Formula & Space group & System & Method & Result \\
\hline
C$_{8}$H$_{6}$ClI & P1 & - & r²SCAN+rVV10 & centre of gravity of the occupied Cl 3p states with respect to the top of the valence band -3.49 eV \\
Hg$_{2}$Nb$_{2}$O$_{7}$ & Fd$\bar{3}$m & - & r²SCANh & theoretical minimum direct band gap 2.41 eV; calculated density 8.14 g cm⁻³; energy relative to the most stable decomposition products -11 meV per atom \\
CuGaO$_{2}$ & I$\bar{4}$2d & - & r2SCAN & CIELAB lightness 38; CIELAB red-green coordinate a* 0.00; CIELAB b* 0.00; C* (CIELAB color) 1 \\
PtPd$_{2}$Cu$_{9}$ & P4/mmm & [100] axis strained uniaxially by -3% & PBEsol & average DOS within approximately ±0.4 eV of the Fermi level 0.422 states/eV per atom; ΔE vs. the undeformed cell 3.069 meV per atom; σ (uniaxial, tension positive) -2.366 GPa \\